Calculated properties

With r²SCAN+rVV10, we obtain for La6AsS5 in #12 an interband part of Im ε(ω) at a photon energy of 0.5 eV of 6.7, an interband part of Im ε(ω) at a photon energy of 0.75 eV of 2.7, an interband part of Im ε(ω) at a photon energy of 1 eV of 1.9, an interband part of Im ε(ω) at a photon energy of 1.25 eV of 1.4, an interband part of Im ε(ω) at a photon energy of 1.5 eV of 1.1 and an interband part of Im ε(ω) at a photon energy of 2 eV of 1.4.
Calculations on V6PdGa in Pm-3 with r2SCAN yield an interband part of Im ε(ω) at a photon energy of 3 eV of 18 and an interband part of Im ε(ω) at a photon energy of 5 eV of 9.8.
With r2SCAN, we obtain for La2Pd4CuAs3 in #115 an interband part of Im ε(ω) at a photon energy of 3 eV of 11 and an interband part of Im ε(ω) at a photon energy of 5 eV of 8.0.
Calculations on Cu4ScSe4 in #121 with r2SCAN yield an interband part of Im ε(ω) at a photon energy of 0.5 eV of 12, an interband part of Im ε(ω) at a photon energy of 0.75 eV of 3.7, an interband part of Im ε(ω) at a photon energy of 1 eV of 1.9, an interband part of Im ε(ω) at a photon energy of 1.25 eV of 1.1, an interband part of Im ε(ω) at a photon energy of 1.5 eV of 0.64 and an interband part of Im ε(ω) at a photon energy of 2 eV of 0.58.